Simulation summary

Within r2SCAN+rVV10, Sr2AgBi (Fm-3m) is found to have an E above hull of 78 meV atom⁻¹, a cohesive energy of 3.12 eV/atom, a calculated density of 6.44 g/cm³ and a formation energy with SOC of -0.713 eV/atom.

Co3O2F4 (P21/c) was studied in r2SCAN+U, where its separation of the two highest valence bands in the VBM spin channel equals 0.05 eV.

An isolated Sr solute atom in Td-tantalum iridium telluride was studied in r2SCAN+rVV10 (remark: it replaces Te), where its ΔH_sol at saturation equals 2.15 eV and its ΔV equals -1.6 Å³ per solute atom.

The (100) surface of NbSc7N8 (Fm-3m) was studied in r2SCAN meta-GGA, where its specific surface energy equals 1.4 J/m^2.

Within PBEsol+SOC, HgSb2 (P-3m1) is found to have a SC transition temperature (mu star = 0.10) of 2.8 K and a SC transition temperature (mu star = 0.16) of 1.5 K.

PuIn2Cl6 (P21/c) was studied in r2SCAN+U, where its E_VBM − E_VBM(opposite spin) equals 0.02 eV and its onset of opposite-spin states above the bottom of the conduction band equals 1.13 eV.

AgCuMg2Cs2Se4 (C2/m) was studied in DFT-LDA, where its electron effective mass equals 0.35 m0.

CuBO2 (R-3m) was studied in r2SCAN+U, where its shear modulus G equals 78 GPa and its Young's modulus equals 213 GPa.